[r2SCAN meta-GGA] LiTiCoSn (F-43m), on the lattice of LiTiRhSn: bulk modulus B0 = 53 GPa
[GGA-PBEsol] ZnNi3S4 (P-43m): bulk modulus B0 = 52 GPa
[PET-MAD-S 1.6 (machine-learned potential)] CaInAlTe4 (P4/nbm): bulk modulus B0 = 27 GPa
[r2SCAN meta-GGA] Ta3TiC2Pb2 (P3m1): bulk modulus B0 = 150 GPa
[r2SCAN meta-GGA] Y3Ru2Cu (P4/mmm): bulk modulus B0 = 97 GPa
[r2SCAN meta-GGA] Ti3Mn4GaH (P4/mmm): bulk modulus B0 = 82 GPa
[r²SCAN+rVV10] ferroelectric LiNbO3 (R3c): bulk modulus B0 = 122 GPa; vs lab value: bulk modulus = 112 GPa
[r2SCAN meta-GGA] Ca2BiZrO6 (R3): bulk modulus B0 = 130 GPa
[r²SCAN+U+rVV10] Cu9O8(O2) (P21/c): bulk modulus B0 = 140 GPa
[GGA-PBEsol] Zr6VSb2 (P-62m): bulk modulus B0 = 116 GPa
[r2SCAN meta-GGA] Ba3SrSb2O9 (P-1): bulk modulus B0 = 94 GPa
[r2SCAN meta-GGA] Zr2Ir2BiSb (Pm): bulk modulus B0 = 154 GPa
[HISS] ReFeCoGe (F-43m): bulk modulus B0 = 216 GPa
[PET-OMat-S (machine-learned potential)] Sc3Ag2In (P4/mmm): bulk modulus B0 = 74 GPa
[GGA-PBEsol] HfTeH2 (R3m): bulk modulus B0 = 101 GPa
[r2SCAN meta-GGA] RuZnGa2 (P4/mmm) (remark: doubtful: it relaxed to a cell whose proportions differ from the given one's by over 8%): bulk modulus B0 = 155 GPa